First-principles data

AgS2O6F2 (space group P21/c) by r2SCAN -> constant-volume heat capacity (Cv, 50 K) 62 J/(mol K), constant-volume heat capacity (Cv, 100 K) 101 J/(mol K), constant-volume heat capacity (Cv, 200 K) 150 J/(mol K), constant-volume heat capacity (Cv, 298 K) 184 J/(mol K), constant-volume heat capacity (Cv, 600 K) 236 J/(mol K), constant-volume heat capacity (Cv, 1000 K) 258 J/(mol K)
Bi₂AuK₂Rb₃ (space group R3̄m) by r2SCAN+rVV10 -> constant-volume heat capacity (Cv, 50 K) 140.8 J/(mol K), constant-volume heat capacity (Cv, 100 K) 180.0 J/(mol K), constant-volume heat capacity (Cv, 200 K) 194.4 J/(mol K), constant-volume heat capacity (Cv, 298 K) 196.8 J/(mol K), constant-volume heat capacity (Cv, 600 K) 199.2 J/(mol K), constant-volume heat capacity (Cv, 1000 K) 199.2 J/(mol K)
IrSnCuS₄ (space group Imma) by r2SCAN -> constant-volume heat capacity (Cv, 50 K) 35.0 J/(mol K), constant-volume heat capacity (Cv, 100 K) 82.6 J/(mol K), constant-volume heat capacity (Cv, 200 K) 136.5 J/(mol K), constant-volume heat capacity (Cv, 298 K) 155.4 J/(mol K), constant-volume heat capacity (Cv, 600 K) 169.4 J/(mol K), constant-volume heat capacity (Cv, 1000 K) 172.9 J/(mol K)
Fe(H₂PO₄)₂·2H₂O (space group P2₁/c) by r2SCAN+U+rVV10 -> constant-volume heat capacity (Cv, 50 K) 46 J/(mol K), constant-volume heat capacity (Cv, 100 K) 105 J/(mol K), constant-volume heat capacity (Cv, 200 K) 193 J/(mol K), constant-volume heat capacity (Cv, 298 K) 256 J/(mol K), constant-volume heat capacity (Cv, 600 K) 372 J/(mol K), constant-volume heat capacity (Cv, 1000 K) 435 J/(mol K)
orthorhombic copper(II) tantalate (CuTa2O6) by r2SCAN -> constant-volume heat capacity (Cv, 50 K) 26.1 J/(mol K), constant-volume heat capacity (Cv, 100 K) 70.2 J/(mol K), constant-volume heat capacity (Cv, 200 K) 135.9 J/(mol K), constant-volume heat capacity (Cv, 298 K) 171.0 J/(mol K), constant-volume heat capacity (Cv, 600 K) 207.9 J/(mol K), constant-volume heat capacity (Cv, 1000 K) 217.8 J/(mol K)
NiBa₂Te₄O₁₀Cl₂ (space group P1̄) by r2SCAN+U -> constant-volume heat capacity (Cv, 50 K) 110 J/(mol K), constant-volume heat capacity (Cv, 100 K) 218 J/(mol K), constant-volume heat capacity (Cv, 200 K) 332 J/(mol K), constant-volume heat capacity (Cv, 298 K) 388 J/(mol K), constant-volume heat capacity (Cv, 600 K) 446 J/(mol K), constant-volume heat capacity (Cv, 1000 K) 464 J/(mol K)
Pb2BiAuTe2S3 (space group Pmmn) by r2SCAN+rVV10 -> constant-volume heat capacity (Cv, 50 K) 112.5 J/(mol K), constant-volume heat capacity (Cv, 100 K) 171.9 J/(mol K), constant-volume heat capacity (Cv, 200 K) 207.9 J/(mol K), constant-volume heat capacity (Cv, 298 K) 216.9 J/(mol K), constant-volume heat capacity (Cv, 600 K) 222.3 J/(mol K), constant-volume heat capacity (Cv, 1000 K) 224.1 J/(mol K)
LiCuO2 (space group C2/m) by r2SCAN -> constant-volume heat capacity (Cv, 50 K) 7.6 J/(mol K), constant-volume heat capacity (Cv, 100 K) 26.8 J/(mol K), constant-volume heat capacity (Cv, 200 K) 58.0 J/(mol K), constant-volume heat capacity (Cv, 298 K) 75.2 J/(mol K), constant-volume heat capacity (Cv, 600 K) 92.0 J/(mol K), constant-volume heat capacity (Cv, 1000 K) 96.8 J/(mol K)
BiAgSrSe₃ (space group P2₁/m) by r2SCAN+rVV10 -> constant-volume heat capacity (Cv, 50 K) 77.4 J/(mol K), constant-volume heat capacity (Cv, 100 K) 122.4 J/(mol K), constant-volume heat capacity (Cv, 200 K) 142.2 J/(mol K), constant-volume heat capacity (Cv, 298 K) 146.4 J/(mol K), constant-volume heat capacity (Cv, 600 K) 148.8 J/(mol K), constant-volume heat capacity (Cv, 1000 K) 149.4 J/(mol K)
CuGdO₂ (space group P6₃/mmc) by r2SCAN -> constant-volume heat capacity (Cv, 50 K) 23.6 J/(mol K), constant-volume heat capacity (Cv, 100 K) 44.8 J/(mol K), constant-volume heat capacity (Cv, 200 K) 70.0 J/(mol K), constant-volume heat capacity (Cv, 298 K) 82.4 J/(mol K), constant-volume heat capacity (Cv, 600 K) 94.4 J/(mol K), constant-volume heat capacity (Cv, 1000 K) 97.6 J/(mol K)
Bi₂Zn₂Ba₂O (space group P6₃/mmc) by r2SCAN+rVV10 -> constant-volume heat capacity (Cv, 50 K) 81.9 J/(mol K), constant-volume heat capacity (Cv, 100 K) 130.2 J/(mol K), constant-volume heat capacity (Cv, 200 K) 158.2 J/(mol K), constant-volume heat capacity (Cv, 298 K) 166.6 J/(mol K), constant-volume heat capacity (Cv, 600 K) 172.2 J/(mol K), constant-volume heat capacity (Cv, 1000 K) 173.6 J/(mol K)
KBS₂O₈ (space group P4/ncc) by r2SCAN -> constant-volume heat capacity (Cv, 50 K) 37 J/(mol K), constant-volume heat capacity (Cv, 100 K) 78 J/(mol K), constant-volume heat capacity (Cv, 200 K) 136 J/(mol K), constant-volume heat capacity (Cv, 298 K) 178 J/(mol K), constant-volume heat capacity (Cv, 600 K) 247 J/(mol K), constant-volume heat capacity (Cv, 1000 K) 277 J/(mol K)